Simulation summary

tetragonal AgAl3Y2Zn4 [P-4m2] was studied in r2SCAN, where its 4d orbital population per Y atom (occupied states) equals 2.4, its EF-referenced center of mass of the occupied Y 4d partial DOS equals -1.96 eV, its 4d orbital population per Ag atom (occupied states) equals 9.8, its EF-referenced center of mass of the occupied Ag 4d partial DOS equals -5.18 eV, its 3d orbital population per Zn atom (occupied states) equals 9.9 and its EF-referenced center of mass of the occupied Zn 3d partial DOS equals -7.60 eV.